Calculated properties

Crystal & Space group & Theory & Result \\
\hline
monoclinic Ca$_{2}$LaYTe$_{4}$ & P2/m & r²SCAN+rVV10 & ΔE$_{hull}$ 43 meV atom⁻¹; E$_{coh}$ 4.65 eV atom⁻¹; total density of states (TDOS) at E$_{F}$ 0.46 per eV per atom; band value of the electronic specific heat coefficient 8.64 mJ/(mol K²); crystallographic density D$_{x}$ 5.41 g/cm³; formation energy per atom including spin-orbit coupling -1.768 eV atom⁻¹ \\
tetragonal Ca$_{2}$RhPt$_{3}$Sn$_{4}$ & P$\bar{4}$m2 & r2SCAN & ΔE$_{hull}$ 55 meV atom⁻¹; E$_{coh}$ 4.74 eV atom⁻¹; total density of states (TDOS) at E$_{F}$ 0.45 per eV per atom; band value of the electronic specific heat coefficient 10.7 mJ/(mol K²); crystallographic density D$_{x}$ 9.45 g/cm³; formation energy per atom including spin-orbit coupling -0.753 eV atom⁻¹ \\
orthorhombic HfZr$_{5}$Al$_{2}$ & Pbam & r2SCAN & ΔE$_{hull}$ 14 meV atom⁻¹; E$_{coh}$ 5.55 eV atom⁻¹; total density of states (TDOS) at E$_{F}$ 0.70 per eV per atom; band value of the electronic specific heat coefficient 13.20 mJ/(mol K²); crystallographic density D$_{x}$ 6.86 g/cm³; formation energy per atom including spin-orbit coupling -0.297 eV atom⁻¹ \\
tetragonal BaBi$_{4}$O$_{6}$Cl$_{2}$ & I4/mmm & r²SCAN+rVV10 & ΔE$_{hull}$ 132 meV atom⁻¹; E$_{coh}$ 4.10 eV atom⁻¹; total density of states (TDOS) at E$_{F}$ 0.08 per eV per atom; band value of the electronic specific heat coefficient 2.3 mJ/(mol K²); crystallographic density D$_{x}$ 7.80 g/cm³; formation energy per atom including spin-orbit coupling -1.500 eV atom⁻¹ \\
orthorhombic LaRu$_{2}$Al$_{10}$ & Cmcm & r2SCAN & ΔE$_{hull}$ 0.0 meV atom⁻¹; E$_{coh}$ 4.59 eV atom⁻¹; total density of states (TDOS) at E$_{F}$ 0.23 per eV per atom; band value of the electronic specific heat coefficient 7.0 mJ/(mol K²); crystallographic density D$_{x}$ 4.72 g/cm³ \\
tetragonal V$_{4}$PdPt$_{5}$ & P4/mmm & r2SCAN & ΔE$_{hull}$ 37 meV atom⁻¹; E$_{coh}$ 5.69 eV atom⁻¹; total density of states (TDOS) at E$_{F}$ 0.70 per eV per atom; band value of the electronic specific heat coefficient 16.4 mJ/(mol K²); crystallographic density D$_{x}$ 14.86 g/cm³; formation energy per atom including spin-orbit coupling -0.562 eV atom⁻¹ \\
tetragonal Rh$_{2}$FeGa & P4/mmm & r2SCAN & ΔE$_{hull}$ 21 meV atom⁻¹; E$_{coh}$ 5.12 eV atom⁻¹; total density of states (TDOS) at E$_{F}$ 0.31 per eV per atom; band value of the electronic specific heat coefficient 2.88 mJ/(mol K²); crystallographic density D$_{x}$ 10.3 g/cm³ \\
hexagonal SrPtSb & P6$_{3}$/mmc & r²SCAN+rVV10 & ΔE$_{hull}$ 17 meV atom⁻¹; E$_{coh}$ 4.67 eV atom⁻¹; total density of states (TDOS) at E$_{F}$ 0.80 per eV per atom; band value of the electronic specific heat coefficient 5.67 mJ/(mol K²); crystallographic density D$_{x}$ 8.37 g/cm³; formation energy per atom including spin-orbit coupling -1.021 eV atom⁻¹ \\